Simulation summary

Calculations on wurtzite MgSe (space group P63mc) with DFT-PBE yield a volume of the unit cell of 107.7 Å³ and a number of atoms in the cell of 4.

With DFT-r2SCAN, we obtain for SnBa8O6 (space group Amm2) a conventional cell volume (30 atoms) of 818.1 Å³.

Calculations on Bi2PdCs2 (space group Cmcm) with SG4 yield a unit cell volume of 794.6 Å³ and a number of formula units Z of 4.

With DFT-HSE06, we obtain for Ag2SrTe2 (space group C2/c) a volume of the conventional unit cell (20 atoms) of 634.8 Å³.

With DFT-PBE, we obtain for lead carbonate (space group R3m) a unit cell volume (hexagonal axes) of 209.2 Å³ and a number of atoms in the cell of 15.

With r2SCAN+SOC, we obtain for B2 RhGa (space group Pm-3m) a unit-cell volume of 27.15 Å³ and a number of atoms in the cell of 2.

With DFT-HSE06, we obtain for IrB (space group P4/nmm) a volume of the unit cell of 42.17 Å³ and a number of formula units Z of 2.

Calculations on In2Al2AsSb3 (space group P1) with DFT-HSE06 yield a volume of the unit cell of 242.4 Å³ and a number of atoms in the cell of 8.

Calculations on Ge2BC2 (space group I4/mmm) with DFT-PBE yield a volume of the unit cell (10 atoms) of 126.9 Å³.

With MACE-MPA-0 (machine-learned potential), we obtain for ZrNiGa (space group P-62m) a unit-cell volume (9 atoms) of 142.6 Å³.

With DFT-r2SCAN, we obtain for Au3PSe4 (space group I-42m) a unit-cell volume of 392.5 Å³ and a number of formula units Z of 2.

With r2SCAN+rVV10, we obtain for Sn4Ge4Se7S (space group P1) a conventional cell volume of 402.9 Å³ and a number of atoms in the cell of 16.

Calculations on Bi2O3 (space group R-3c) with DFT-PBE yield a conventional cell volume (hexagonal axes, 30 atoms) of 506.5 Å³.

With r2SCANh, we obtain for Ca16Sn15SbO48 (space group P-1) a unit cell volume of 986.4 Å³ and a number of formula units Z of 1.

With optB88-vdW, we obtain for HfMoP2 (space group P-3m1) a cell volume (4 atoms) of 65.37 Å³.

With DFT-PBEsol, we obtain for gamma′-Co3Nb a cell volume V (Z = 1) of 46.00 Å³.

Calculations on Sr3Fe2PbO9 (space group P-3m1) with r2SCAN+rVV10 yield a cell volume V of 184.9 Å³, a number of atoms in the cell of 15 and a volume per atom of 12.33 Å³.

With rVV10, we obtain for SnSi2C3 (space group P3m1) a cell volume V (Z = 1) of 78.99 Å³.

Calculations on MnPb2O4 (space group P-421c) with LAK yield a volume of the conventional unit cell of 894.3 Å³ and a number of formula units Z of 8.

With SevenNet-l3i5 (machine-learned potential), we obtain for ZnFe3Hf4 (space group P4/mmm) a volume of the conventional unit cell of 129.3 Å³ and a number of atoms in the cell of 8.

Calculations on Au2LaSi2 (space group P4/nmm) with DFT-HSE06 yield a volume of the conventional unit cell (10 atoms) of 196.1 Å³.

Calculations on TiWTa2O8 (space group Pm) with CHGNet 0.3.0 (machine-learned potential) (remark: doubtful: it relaxed to a cell whose proportions differ from the given one's by over 8%) yield a unit-cell volume of 145.2 Å³ and a number of atoms in the cell of 12.

With DFT-r2SCAN, we obtain for B33 TiNi (space group Cmcm) a unit cell volume of 108.1 Å³ and a number of formula units Z of 4.

Calculations on ThTe4 (space group P4/mcc) with r2SCAN+rVV10 yield a cell volume (10 atoms) of 377.9 Å³.